First-principles data

Within r2SCAN meta-GGA, the (210) surface of KH [Fm-3m] (ending in half a plane of KH over KH) is found to have an outer atoms move out from slab middle (K) of -0.01 Å and an outer atoms move out from slab middle (H) of -0.04 Å.
Pd2SbY [Fm-3m] was studied in r2SCAN + spin-orbit coupling (remark: The undoped crystal's own electrons and holes change the coefficient by 10 μV/K or more up to 10²¹ per cm³ at 300 K, up to 10²¹ at 600 K and up to 10²¹ at 900 K, and the second set's often at heavier doping and lower temperature too. Those values, of which some even have their sign reversed, hang on the overlap, and on giving electrons and holes the same relaxation time. HSE06 gives these bands no gap), where its undoped conductivity over relaxation time (300 K) equals 250 ×10¹⁸ per Ω m s, its undoped conductivity over relaxation time (600 K) equals 240 ×10¹⁸ per Ω m s and its undoped conductivity over relaxation time (900 K) equals 240 ×10¹⁸ per Ω m s.
Within r2SCAN+rVV10 with HSE06 band edges, a film of cubic ScPt3(100) on cubic CaS(100) (remark: this method failed a lab check: a barrier's change between two metals on one substrate) is found to have an electron barrier of 1.36 eV and a hole barrier of 2.04 eV.
Sc4IrCu2Al [R-3m] was studied in r2SCAN meta-GGA, where its volume equals 17.6 Å³ per atom.
BaSr3O4 [Cmmm] was studied in r2SCAN meta-GGA, where its lattice thermal conductivity along a at 300 K by the Boltzmann equation in r2SCAN equals 4.23 W/(m K), its lattice thermal conductivity along b at 300 K by the Boltzmann equation in r2SCAN equals 3.82 W/(m K), its lattice thermal conductivity along c at 300 K by the Boltzmann equation in r2SCAN equals 4.82 W/(m K), its free path beyond which half of the heat is carried at 300 K by the Boltzmann equation in r2SCAN equals 33.8 nm, its mean lattice thermal conductivity with one isotope of each element at 300 K by the Boltzmann equation in r2SCAN equals 4.30 W/(m K) and its share of the heat-carrying phonons' scattering that is by four-phonon collisions at 300 K by the Boltzmann equation in r2SCAN equals 11.0 %.
Within r2SCAN meta-GGA, AgPtY4 [F-43m] is found to have a states at Fermi level with spin-orbit coupling of 0.82 per eV per atom.
Within PET-OMat-S (machine-learned potential), Mg2MoO5 [Cmcm] is found to have a volume of 12.3 Å³ per atom.
Within r2SCAN meta-GGA, Au5PdZn4 [P4/mmm] is found to have a resistivity times mean free path along worst axis of 11.3 ×10⁻¹⁶ Ω m².
Within r2SCAN+rVV10, Al5AuTe8 [P-42m] (at 600 K) is found to have a frequency below which heat is carried in 100 nm grains (50%) of 57 cm-1 and a frequency below which heat is carried in 100 nm grains (90%) of 275 cm-1.
CoFe6 [R-3] was studied in r2SCAN meta-GGA, where its wavelength (dip in reflectance) equals 410 nm and its reflectance (dip in reflectance) equals 48 %.
Within r2SCAN+rVV10 with HSE06 band edges, N replacing S (N_S) in As2S2Se [P21/c] (site 4e at 0.37 0.63 0.38, in the growth that favours it most) (remark: further charges may be stable) is found to have a formation energy with Fermi level at valence band top (charge +3) of 3.15 eV, a formation energy with Fermi level at valence band top (charge +2) of 2.90 eV, a formation energy with Fermi level at valence band top (charge +1) of 3.04 eV, a formation energy with Fermi level at valence band top (charge 0) of 3.00 eV and a formation energy with Fermi level at valence band top (charge -1) of 3.59 eV.
Within r2SCAN+rVV10, Br6HgNp2 [P-31m] is found to have a hole mass (in the ab plane) of 15 m_e and a hole mass (along c) of 9.8 m_e.
LaRu2 [P63/mmc] was studied in r2SCAN meta-GGA, where its field gradient Vzz (La) equals -2.01 ×10²¹ V/m², its field gradient's asymmetry (La) equals 0.00, its quadrupole coupling size (La) equals 9.99 MHz and its highest NQR line (La) equals 2.14 MHz.
The C-F pair (C_Si–F_i) in 4H-carborundum [P63mc] was studied in HSE06 hybrid DFT (remark: the host may rearrange around C_Si–F_i(+1); C_Si–F_i can rearrange into a lower defect), where its net spin moment (charge +1) equals 0 μB.
Within HSE06 hybrid DFT, Pb2MgZnS4 [Pm] is found to have a density of 4.716 g/cm³, a mean distance to the nearest neighbour of 2.464 Å, a lattice constant a of 6.229 Å, a lattice constant b of 4.012 Å, a lattice constant c of 8.911 Å and a β of the conventional cell of 90.34 °.
Within PET-OMat-S (machine-learned potential), In2Ga2SeS3 [Fmm2] (remark: doubtful: the cell and its end members may not have kept one structure) is found to have an energy of mixing from InGaSe2 and InGaS2 in the I4/mcm structure of 2.350 meV/atom.
Electrons in BiAlO3 [Pcca] was studied in r2SCAN + spin-orbit coupling, where its Seebeck coefficient at 300 K (doping 1e+18 per cm³) equals -386 μV/K, its Seebeck coefficient at 300 K (doping 1e+19 per cm³) equals -197 μV/K and its Seebeck coefficient at 300 K (doping 1e+20 per cm³) equals -61 μV/K.
BrNSrZn [R-3m] was studied in r2SCAN meta-GGA, where its lowest optical phonon at the zone centre (negative if imaginary) equals -55.95 cm⁻¹, its mean electronic relative permittivity equals 5.870 and its long-wavelength refractive index (mean over directions) equals 2.423.
cubic TaN(100) with a cubic HfN(100) overlayer, fit 2 was studied in r2SCAN+rVV10, where its work of separation equals 2.00 J/m², its shortest distance across equals 2.27 Å and its contact potential equals -0.612 eV.
CoPY [I41md] was studied in r2SCAN meta-GGA, where its states at the Fermi level equals 0.72 per eV per atom.
Within HSE06 hybrid DFT, Cu2MgO3 [Cmmm] (remark: doubtful: it includes the strain energy of another functional's geometry) is found to have an energy of formation of -0.98 eV per atom.
SrMg9Au2 [I41/amd] was studied in r2SCAN meta-GGA, where its mean Bader charge (Sr) equals 1.31 e and its mean Bader charge (Au) equals -4.48 e.
Within r2SCAN meta-GGA, Pt7Zn3 [C2/m] is found to have an elastic constant (C11) of 319 GPa, an elastic constant (C12) of 200 GPa, an elastic constant (C13) of 164 GPa, an elastic constant (C22) of 295 GPa, an elastic constant (C23) of 185 GPa and an elastic constant (C33) of 316 GPa.
AgAlF5 [Immm] was studied in r2SCAN meta-GGA, where its field gradient Vzz (Ag) equals 24.0 ×10²¹ V/m², its field gradient's asymmetry (Ag) equals 0.16, its field gradient Vzz (Al) equals -0.96 ×10²¹ V/m², its field gradient's asymmetry (Al) equals 0.94, its quadrupole coupling size (Al) equals 3.41 MHz and its highest NQR line (Al) equals 0.910 MHz.